Simulation summary

r2SCAN+DMFT at 600 K with a fixed double counting, paramagnetic, with an assumed rate for phonons gives BaMn3 [P6_3/mmc] (double counting: fixed, bands: r2scan, kelvin: 600) a ρ_DMFT(600 K) of 232 uOhm cm and a thermopower S (DMFT, PM phase, 600 K) of -5 μV/K.